First-principles data

We ran HSE06+D3 on K13Cu15Te14 in P1 and found that its net magnetic moment is 0.00 μB/formula unit.

We ran HSE on LuLaO₂F₂ in P2/c, monoclinic and found that its magnetic moment is 0.00 μB/formula unit.